Computed values

## zinc-blende MgSe
HSE06+D3 results
cell volume: 201.8 Å³
number of atoms in the cell: 8

## monoclinic WNi3Cu2 (P21/m)
r²SCAN results
unit cell volume: 832.3 Å³
number of atoms in the cell: 72

## monoclinic RbCsAgAu3P2 (Cm)
PBEsol results
unit cell volume (16 atoms): 505.1 Å³
volume per atom: 31.57 Å³

## orthorhombic LaSeF (Cmcm)
HSE06 results
conventional cell volume (12 atoms): 320.8 Å³

## CaHgPb (P63mc)
r²SCAN results
unit cell volume (Z = 2): 167.7 Å³

## trigonal Ni3ZnAl6 (P-3m1)
PBEsol results
cell volume: 280.6 Å³
number of formula units Z: 2

## tetragonal TaRu3Si2 (P4/mmm)
PBEsol results
conventional cell volume (6 atoms): 79.90 Å³
volume per atom: 13.32 Å³

## half-Heusler YPdBi (F-43m)
r²SCAN+rVV10 results
unit-cell volume: 295.0 Å³
number of formula units Z: 4

## tetragonal Li4Ag (I4/m)
PBEsol results
cell volume (Z = 2): 166.8 Å³
volume per atom: 16.68 Å³

## hexagonal Ti2ZnAl3 (P63/mmc)
PBEsol results
cell volume (Z = 2): 183.4 Å³
volume per atom: 15.29 Å³

## MgCdSi2P4 (I-4)
LDA results
volume of the unit cell: 325.7 Å³
number of formula units Z: 2

## orthorhombic Zn2TaN3 (Cmc21)
r²SCAN results
volume of the conventional unit cell: 302.0 Å³
number of formula units Z: 4
volume per atom: 12.58 Å³

## orthorhombic Al4CO4 (Cmc21)
r²SCAN results
unit-cell volume: 445.7 Å³
number of atoms in the cell: 36

## monoclinic Cd7HgS8 (Cm)
CHGNet 0.3.0+D3(BJ) (machine-learned potential) results
cell volume: 812.9 Å³
number of formula units Z: 2
volume per atom: 25.40 Å³

## Ag3Sn (Cmcm)
r²SCAN results
volume of the unit cell (Z = 16): 1204 Å³

## SrWO3 (Imma)
r²SCAN results
remark: doubtful
cell volume V: 254.1 Å³
number of atoms in the cell: 20
volume per atom: 12.71 Å³